We ran HSE06 on chalcopyrite-type CuPN2 and found that its volume of the conventional unit cell is 153.6 Å³ and its number of formula units Z is 4.